First-principles data

Ti2Si2O7 (space group C2/m)
functional: GW (G0W0@r2SCAN)
computed minimum direct band gap: 3.14 eV
computed band gap with SOC: 3.10 eV
QP weight at the VBM: 0.71
quasi-particle pole strength at the conduction band bottom: 0.72

potassium copper palladium bromide K2Cu2PdBr6 (space group C2/m)
functional: r2SCAN+rVV10
computed minimum direct band gap: 0.78 eV

Zn2BeCl6 (space group C2/c)
functional: r2SCAN+rVV10
computed minimum direct band gap: 5.18 eV

lithium calcium tin sulfide Li2CaSnS4 (space group I-42m)
functional: HSE06
computed minimum direct band gap: 3.68 eV
computed band gap with SOC: 3.51 eV
computed direct band gap with SOC: 3.68 eV